{"formula": "Ca2Pt3Rh", "sg": "R-3m", "xc": "DFT-r2SCAN", "volume [Å³/atom]": 18.3}